Computed values

r2SCAN+rVV10 predicts that CdHfN2 [I-42d] has a cell volume V (16 atoms) of 246.2 Å³ and a volume per atom of 15.39 Å³.
hybrid DFT (HSE06) gives Ag2ZnTiS2Te2 [Fmm2, #42] a cell volume V (Z = 4) of 838.4 Å³ and a volume per atom of 26.20 Å³.
MACE-MPA-0 (machine-learned potential) gives PrAu2Si2 [I4/mmm, #139] a unit cell volume of 196.6 Å³, a number of atoms in the cell of 10 and a volume per atom of 19.66 Å³.
r2SCAN+rVV10 predicts that cubic perovskite CsCaF3 has a volume of the unit cell (Z = 1) of 90.25 Å³.
DFT (PBEsol) gives AuCuAl4 [Cccm, #66] a cell volume V of 379.8 Å³, a number of formula units Z of 4 and a volume per atom of 15.83 Å³.
CHGNet 0.3.0 (machine-learned potential) predicts that chalcopyrite-type ZnSiP2 has a cell volume (16 atoms) of 308.7 Å³.
r2SCAN+D3 predicts that LaCuOSe [P4/nmm] has a unit cell volume (8 atoms) of 142.3 Å³ and a volume per atom of 17.79 Å³.
hybrid DFT (HSE06) gives AlGeSe [R-3m, #166] a volume of the unit cell (hexagonal axes) of 468.9 Å³ and a number of formula units Z of 6.
DFT (PBE) predicts that Mg2Au3Ga [P-3m1, #164] has a conventional cell volume (Z = 1) of 106.8 Å³.
PET-MAD-S 1.6 (machine-learned potential) predicts that irarsite (IrAsS) [P213, #198] has a conventional cell volume of 196.9 Å³ and a number of atoms in the cell of 12.
DFT (r2SCAN) gives Ti2NiGa [P4/mmm, #123] a cell volume V (4 atoms) of 57.17 Å³.
PET-MAD-S 1.6 (machine-learned potential) predicts that Mg2Zn3S2Te3 [R3m, #160] has a volume of the unit cell (hexagonal axes) of 790.1 Å³ and a number of formula units Z of 3.
DFT (r2SCAN) predicts that MgNiPdSn2 [P3m1, #156] has a cell volume V (5 atoms) of 92.65 Å³.
r2SCAN+U+rVV10 predicts that CuGeO3 [C2/m] has a cell volume of 736.2 Å³ and a number of formula units Z of 12.
r2SCAN+rVV10 gives LiAgIn2Po4 [Pc, #7] a cell volume V (Z = 2) of 577.3 Å³.
PET-OMat-S (machine-learned potential) predicts that CaCuTiH6 [F-43m, #216] has a volume of the conventional unit cell of 395.2 Å³, a number of atoms in the cell of 36 and a volume per atom of 10.98 Å³.
r2SCAN+rVV10 gives Lu3GeSe2 [Immm, #71] a unit-cell volume of 270.0 Å³ and a number of formula units Z of 2.
DFT (r2SCAN) predicts that CuCl2 [P21/c, #14] has a cell volume of 119.8 Å³, a number of atoms in the cell of 6 and a volume per atom of 19.96 Å³.
hybrid DFT (HSE06) gives NaAgTlAlS4 [I-4, #82] a unit cell volume of 391.5 Å³ and a number of atoms in the cell of 16.
hybrid DFT (HSE06) gives Bi4Mn3ScO12 [C2, #5] a cell volume V (Z = 2) of 512.4 Å³ and a volume per atom of 12.81 Å³.
PET-OMAD-S (machine-learned potential) predicts that Hf2CN [C2/m, #12] has a unit cell volume (Z = 4) of 189.0 Å³ and a volume per atom of 11.81 Å³.
r2SCAN+rVV10 gives Na2GeSe3 [P21/c] a cell volume of 621.6 Å³ and a number of atoms in the cell of 24.
PBE0 gives Cs2InCl5 [I4mm] a volume of the conventional unit cell of 605.9 Å³ and a number of atoms in the cell of 16.
DFT (r2SCAN) gives Na4RuO4 [I4/m, #87] a volume of the unit cell of 234.9 Å³ and a number of formula units Z of 2.